Simulation summary

r²SCAN predicts that tetragonal FeRh2Pt6 (P42/mnm, #136) has a unit cell volume (Z = 2) of 264.1 Å³ and a volume per atom of 14.67 Å³.